Calculated properties

## orthorhombic Sc₆Co₂In [Immm]
r2SCAN meta-GGA results
plasma frequency: 1.54 eV
rms Fermi velocity: 1.58 ×10⁵ m/s
resistivity times mean free path: 36.1 ×10⁻¹⁶ Ω m²
lowest plasma frequency: 1.45 eV
highest plasma frequency: 1.67 eV
resistivity times mean free path along best axis: 30.6 ×10⁻¹⁶ Ω m²

## rhombohedral LaRhIr₂ [R-3m]
r2SCAN meta-GGA results
plasma frequency: 3.22 eV
rms Fermi velocity: 2.74 ×10⁵ m/s
resistivity times mean free path: 13.9 ×10⁻¹⁶ Ω m²
lowest plasma frequency: 2.99 eV
highest plasma frequency: 3.33 eV
resistivity times mean free path along best axis: 13.2 ×10⁻¹⁶ Ω m²

## orthorhombic Pd₃GaO₆ [Cmmm]
r2SCAN meta-GGA results
plasma frequency: 1.59 eV
rms Fermi velocity: 1.78 ×10⁵ m/s
resistivity times mean free path: 39.6 ×10⁻¹⁶ Ω m²
lowest plasma frequency: 0.82 eV
highest plasma frequency: 2.39 eV
resistivity times mean free path along best axis: 19.7 ×10⁻¹⁶ Ω m²

## ScTiGa6 [P4/mmm]
r2SCAN meta-GGA results
plasma frequency: 5.56 eV
rms Fermi velocity: 7.49 ×10⁵ m/s
resistivity times mean free path: 12.9 ×10⁻¹⁶ Ω m²
lowest plasma frequency: 5.41 eV
highest plasma frequency: 5.85 eV
resistivity times mean free path along best axis: 11.4 ×10⁻¹⁶ Ω m²

## tetragonal TiVMo₆ [P4/mmm]
r2SCAN meta-GGA results
plasma frequency: 6.92 eV
rms Fermi velocity: 7.24 ×10⁵ m/s
resistivity times mean free path: 7.96 ×10⁻¹⁶ Ω m²
lowest plasma frequency: 6.75 eV
highest plasma frequency: 7.23 eV
resistivity times mean free path along best axis: 7.46 ×10⁻¹⁶ Ω m²

## tetragonal CoPd₁₂Cu₃ [P4/mmm]
r2SCAN meta-GGA results
plasma frequency: 5.55 eV
rms Fermi velocity: 4.06 ×10⁵ m/s
resistivity times mean free path: 8.22 ×10⁻¹⁶ Ω m²
lowest plasma frequency: 5.11 eV
highest plasma frequency: 5.77 eV
resistivity times mean free path along best axis: 7.65 ×10⁻¹⁶ Ω m²

## cubic V₆PtAs [Pm-3]
r2SCAN meta-GGA results
plasma frequency: 1.56 eV
rms Fermi velocity: 1.10 ×10⁵ m/s
resistivity times mean free path: 25.5 ×10⁻¹⁶ Ω m²

## tetragonal ScIr₂Ga₂ [P4/mbm]
r2SCAN meta-GGA results
plasma frequency: 5.06 eV
rms Fermi velocity: 6.17 ×10⁵ m/s
resistivity times mean free path: 12.5 ×10⁻¹⁶ Ω m²
lowest plasma frequency: 4.86 eV
highest plasma frequency: 5.42 eV
resistivity times mean free path along best axis: 9.96 ×10⁻¹⁶ Ω m²

## orthorhombic Ti₃Nb [Pmmn]
r2SCAN meta-GGA results
plasma frequency: 3.93 eV
rms Fermi velocity: 3.02 ×10⁵ m/s
resistivity times mean free path: 10.0 ×10⁻¹⁶ Ω m²
lowest plasma frequency: 3.80 eV
highest plasma frequency: 4.18 eV
resistivity times mean free path along best axis: 8.69 ×10⁻¹⁶ Ω m²

## orthorhombic NbAuGaAl [Pmmm]
r2SCAN meta-GGA results
plasma frequency: 4.67 eV
rms Fermi velocity: 7.82 ×10⁵ m/s
resistivity times mean free path: 20.1 ×10⁻¹⁶ Ω m²
lowest plasma frequency: 4.49 eV
highest plasma frequency: 4.77 eV
resistivity times mean free path along best axis: 19.2 ×10⁻¹⁶ Ω m²

## hexagonal Sc₃IrPd₂Sn₃ [P-62m]
r2SCAN meta-GGA results
plasma frequency: 3.03 eV
rms Fermi velocity: 4.36 ×10⁵ m/s
resistivity times mean free path: 25.2 ×10⁻¹⁶ Ω m²
lowest plasma frequency: 1.31 eV
highest plasma frequency: 4.91 eV
resistivity times mean free path along best axis: 10.4 ×10⁻¹⁶ Ω m²

## Ba2Pd2Ag [C2/c]
r2SCAN meta-GGA results
plasma frequency: 2.53 eV
rms Fermi velocity: 4.26 ×10⁵ m/s
resistivity times mean free path: 35.0 ×10⁻¹⁶ Ω m²
lowest plasma frequency: 1.95 eV
highest plasma frequency: 3.14 eV
resistivity times mean free path along best axis: 25.4 ×10⁻¹⁶ Ω m²

## orthorhombic Nb₂Ga₃ [Fdd2]
r2SCAN meta-GGA results
plasma frequency: 3.54 eV
rms Fermi velocity: 4.09 ×10⁵ m/s
resistivity times mean free path: 16.5 ×10⁻¹⁶ Ω m²
lowest plasma frequency: 3.43 eV
highest plasma frequency: 3.72 eV
resistivity times mean free path along best axis: 15.2 ×10⁻¹⁶ Ω m²

## Y2IrPd [P4/mmm]
r2SCAN meta-GGA results
plasma frequency: 5.34 eV
rms Fermi velocity: 7.32 ×10⁵ m/s
resistivity times mean free path: 13.1 ×10⁻¹⁶ Ω m²
lowest plasma frequency: 4.63 eV
highest plasma frequency: 5.66 eV
resistivity times mean free path along best axis: 11.8 ×10⁻¹⁶ Ω m²

## rhombohedral CoIrPt₂ [R3m]
r2SCAN meta-GGA results
plasma frequency: 6.16 eV
rms Fermi velocity: 4.05 ×10⁵ m/s
resistivity times mean free path: 6.34 ×10⁻¹⁶ Ω m²
lowest plasma frequency: 2.80 eV
highest plasma frequency: 7.28 eV
resistivity times mean free path along best axis: 4.65 ×10⁻¹⁶ Ω m²

## orthorhombic NbW₃S₈ [Pmm2]
r2SCAN+rVV10 results
plasma frequency: 1.68 eV
rms Fermi velocity: 3.14 ×10⁵ m/s
resistivity times mean free path: 55.0 ×10⁻¹⁶ Ω m²
lowest plasma frequency: 0.94 eV
highest plasma frequency: 2.23 eV
resistivity times mean free path along best axis: 30.5 ×10⁻¹⁶ Ω m²

## orthorhombic Zr₂Cr₃Ru [Cmcm]
r2SCAN meta-GGA results
plasma frequency: 2.33 eV
rms Fermi velocity: 2.28 ×10⁵ m/s
resistivity times mean free path: 21.9 ×10⁻¹⁶ Ω m²
lowest plasma frequency: 2.17 eV
highest plasma frequency: 2.52 eV
resistivity times mean free path along best axis: 18.5 ×10⁻¹⁶ Ω m²

## tetragonal Ba₂Mg₄In₃Ga [P-4m2]
r2SCAN meta-GGA results
plasma frequency: 4.43 eV
rms Fermi velocity: 6.21 ×10⁵ m/s
resistivity times mean free path: 16.2 ×10⁻¹⁶ Ω m²
lowest plasma frequency: 3.82 eV
highest plasma frequency: 4.70 eV
resistivity times mean free path along best axis: 14.4 ×10⁻¹⁶ Ω m²

## NbNi9Si2 [P4/mmm]
r2SCAN meta-GGA results
plasma frequency: 2.19 eV
rms Fermi velocity: 2.43 ×10⁵ m/s
resistivity times mean free path: 26.5 ×10⁻¹⁶ Ω m²
lowest plasma frequency: 1.12 eV
highest plasma frequency: 2.56 eV
resistivity times mean free path along best axis: 19.8 ×10⁻¹⁶ Ω m²

## orthorhombic Ni₅PtZn₆ [Cmmm]
r2SCAN meta-GGA results
plasma frequency: 6.18 eV
rms Fermi velocity: 8.17 ×10⁵ m/s
resistivity times mean free path: 10.8 ×10⁻¹⁶ Ω m²
lowest plasma frequency: 5.28 eV
highest plasma frequency: 7.63 eV
resistivity times mean free path along best axis: 7.08 ×10⁻¹⁶ Ω m²

## monoclinic Ti₄Au₃Al₂ [C2/m]
r2SCAN meta-GGA results
plasma frequency: 2.62 eV
rms Fermi velocity: 2.86 ×10⁵ m/s
resistivity times mean free path: 21.8 ×10⁻¹⁶ Ω m²
lowest plasma frequency: 2.07 eV
highest plasma frequency: 2.92 eV
resistivity times mean free path along best axis: 17.1 ×10⁻¹⁶ Ω m²

## Y4IrCl5 [C2/m]
r2SCAN+rVV10 results
plasma frequency: 1.37 eV
rms Fermi velocity: 2.35 ×10⁵ m/s
resistivity times mean free path: 71.5 ×10⁻¹⁶ Ω m²
lowest plasma frequency: 0.65 eV
highest plasma frequency: 2.08 eV
resistivity times mean free path along best axis: 36.6 ×10⁻¹⁶ Ω m²

## triclinic Sr₁₃Mg₂ [P-1]
r2SCAN meta-GGA results
plasma frequency: 1.27 eV
rms Fermi velocity: 1.94 ×10⁵ m/s
resistivity times mean free path: 67.5 ×10⁻¹⁶ Ω m²
lowest plasma frequency: 1.11 eV
highest plasma frequency: 1.46 eV
resistivity times mean free path along best axis: 54.1 ×10⁻¹⁶ Ω m²

## tetragonal SrIr₄Sn₆ [I-42m]
r2SCAN meta-GGA results
plasma frequency: 2.95 eV
rms Fermi velocity: 6.15 ×10⁵ m/s
resistivity times mean free path: 36.7 ×10⁻¹⁶ Ω m²
lowest plasma frequency: 1.62 eV
highest plasma frequency: 3.43 eV
resistivity times mean free path along best axis: 28.2 ×10⁻¹⁶ Ω m²

## monoclinic Sr₈CaMg₂ [C2/m]
r2SCAN meta-GGA results
plasma frequency: 2.07 eV
rms Fermi velocity: 2.93 ×10⁵ m/s
resistivity times mean free path: 37.1 ×10⁻¹⁶ Ω m²
lowest plasma frequency: 1.91 eV
highest plasma frequency: 2.21 eV
resistivity times mean free path along best axis: 31.9 ×10⁻¹⁶ Ω m²

## tetragonal VRh₃Al₂ [P4/mmm]
r2SCAN meta-GGA results
plasma frequency: 3.41 eV
rms Fermi velocity: 4.11 ×10⁵ m/s
resistivity times mean free path: 18.8 ×10⁻¹⁶ Ω m²
lowest plasma frequency: 2.99 eV
highest plasma frequency: 4.13 eV
resistivity times mean free path along best axis: 13.6 ×10⁻¹⁶ Ω m²

## Ba6IrAg3 [P21/c]
r2SCAN meta-GGA results
plasma frequency: 1.45 eV
rms Fermi velocity: 2.40 ×10⁵ m/s
resistivity times mean free path: 60.4 ×10⁻¹⁶ Ω m²
lowest plasma frequency: 1.27 eV
highest plasma frequency: 1.63 eV
resistivity times mean free path along best axis: 48.2 ×10⁻¹⁶ Ω m²

## tetragonal ScAg₂In₄ [P4/mmm]
r2SCAN meta-GGA results
plasma frequency: 5.12 eV
rms Fermi velocity: 8.10 ×10⁵ m/s
resistivity times mean free path: 16.4 ×10⁻¹⁶ Ω m²
lowest plasma frequency: 4.63 eV
highest plasma frequency: 5.34 eV
resistivity times mean free path along best axis: 15.5 ×10⁻¹⁶ Ω m²

## orthorhombic ZnGe₂P [Pmm2]
r2SCAN meta-GGA results
plasma frequency: 3.58 eV
rms Fermi velocity: 7.86 ×10⁵ m/s
resistivity times mean free path: 32.0 ×10⁻¹⁶ Ω m²
lowest plasma frequency: 2.03 eV
highest plasma frequency: 5.45 eV
resistivity times mean free path along best axis: 15.7 ×10⁻¹⁶ Ω m²

## orthorhombic CaNi₂Zn₅ [Immm]
r2SCAN meta-GGA results
plasma frequency: 5.34 eV
rms Fermi velocity: 6.19 ×10⁵ m/s
resistivity times mean free path: 11.4 ×10⁻¹⁶ Ω m²
lowest plasma frequency: 4.97 eV
highest plasma frequency: 5.80 eV
resistivity times mean free path along best axis: 9.73 ×10⁻¹⁶ Ω m²

## cubic ScNiCuIn [F-43m]
r2SCAN meta-GGA results
plasma frequency: 4.82 eV
rms Fermi velocity: 4.95 ×10⁵ m/s
resistivity times mean free path: 10.8 ×10⁻¹⁶ Ω m²

## orthorhombic CaLaPt₁₀ [Pmmm]
r2SCAN meta-GGA results
plasma frequency: 4.82 eV
rms Fermi velocity: 4.92 ×10⁵ m/s
resistivity times mean free path: 11.2 ×10⁻¹⁶ Ω m²
lowest plasma frequency: 4.16 eV
highest plasma frequency: 5.82 eV
resistivity times mean free path along best axis: 7.65 ×10⁻¹⁶ Ω m²